Formula  Symmetry  Case  Method  Remark  Result
MgZrZn  P4mm  -  r2SCAN  -  magnetization M 0.00 μB/atom
InTaS2  P6_3/mmc  -  r2SCAN  -  interband contribution to ε2 at 3 eV 7.0; interband contribution to ε2 at 5 eV 8.4
ordered In0.5Ga0.5N  P2/m  -  r2SCAN  -  atomic volume 11.1 A^3/atom
Na3B3O5(OH)2  Pnma  at 300 K  r2SCAN  -  median vg of heat-carrying phonons 3.1 km/s
La2Pt4AgAs3  P-4m2  -  r2SCAN  -  ρλ along the worst axis 39.3 ×10⁻¹⁶ Ω m²
akimotoite (MgSiO3)  R-3  magnesium interstitial  r2SCAN with HSE06 band edges  further charges may be stable  unpaired-spin count for q = +2 0.00; unpaired-spin count for q = +1 1
cubic Mg2Si(111)/orthorhombic Sb2S3(100) interface  -  -  r2SCAN+rVV10 with HSE06 band edges  -  VBM of the film relative to the substrate 1.46 eV; CBM of the film relative to the substrate 0.21 eV
film of rhombohedral Pt3Te4(0001) on rhombohedral CaPdF6(01-12)  -  -  r2SCAN+rVV10  this method failed a lab check: work of separation  work of separation 0.352 J m⁻²